Compound & Space group & Case & Method & Remark & Result \\
\hline
Ti₃MnFe₂ & P4/mmm & pressurized to 2 GPa & MGGAC & - & average DOS within approximately ±0.2 eV of the Fermi level 0.414 states/eV per atom; spin polarization near the Fermi level -56.50 %; maximum local spin moment 1.294 Bohr magnetons \\
NbVFe & Imma & - & r2SCAN meta-GGA & - & local magnetic moment on Nb 0.11 Bohr magnetons; local magnetic moment on V -0.50 Bohr magnetons; local magnetic moment on Fe 2.12 Bohr magnetons \\
RbRhVCl₆ & P312 & - & r2SCAN+U+rVV10 & - & conduction-band density-of-states effective mass 13 m_0; effective density of states at the conduction band edge at room temperature 1.1e+21 cm^-3; energy of the next same-spin conduction band above the lowest conduction band 0.01 eV; absolute energy difference between the majority- and minority-spin conduction band edges 0.04 eV; m*_DOS,h 18 m_0; 300 K effective density of valence-band states NV 2e+21 cm^-3 \\
PbTiS3 & Pnma & - & r2SCAN meta-GGA & - & E_form -1.15 eV/atom \\
Ca₃SnTe₄ & R-3m & gap: HSE06, wavelength: 248, period: 100, width: 30, height: 150 & an index that was given by hand & with an index that was given by hand & wire-grid polarisation extinction ratio for 248 nm light 39.2 dB; optical transmission through the wire-grid polarizer (WGP) at 248 nm 43 %; refractive index n of the film at 248 nm 2.55; k_film(248 nm) 1.87 \\
C14 Laves phase CsNa2 & P63/mmc & - & r2SCAN meta-GGA & - & visible light transmittance of a 10 nm film 80 %; width of the photon-energy range with hyperbolic dispersion 0.00 eV; absorptive part ε2 of the interband dielectric function averaged from 800 to 2500 nm 15 \\
AlInP₂(100) (P-4m2) [zincblende (110)] covered by molybdenum digermanide (001) (Pnma) & - & - & r2SCAN+rVV10 & this method failed a lab check: work of separation & work of separation 1.86 J/m² \\
La₆SeCl₈ & R-3 & - & r2SCAN+rVV10 & - & ratio of absorption cross-section to particle volume for a small sphere suspended in water at wavelengths of 400 to 700 nm 41 μm²/μm³; ratio of absorption cross-section to particle volume for a small sphere suspended in water at wavelengths of 700 to 1350 nm 15 μm²/μm³ \\